{"formula": "tetragonal Heusler MnRh2Sb", "xc": "r2SCAN", "volume of the unit cell (Z = 2) [Å³]": 122.3}
{"formula": "Sr2BrCl2I", "sg": "No. 187", "xc": "PET-OMAD-S (machine-learned potential)", "unit-cell volume [Å³]": 257.6, "number of formula units Z": 1}